Simulation summary

Ti2Ni2Ag (P4/mbm, No. 127) by r2SCAN -> conventional cell volume (10 atoms) 141.0 Å³
SnS (P213) by r2SCAN -> conventional cell volume 220.9 Å³, number of atoms in the cell 8
Ba4SrFeSb2O12 (I4/mmm, No. 139) by r²SCAN+U -> conventional cell volume (40 atoms) 584.0 Å³, volume per atom 14.60 Å³
Ta3Nb4 (I4/mmm, No. 139) by r2SCAN -> conventional cell volume 252.6 Å³, number of atoms in the cell 14, volume per atom 18.04 Å³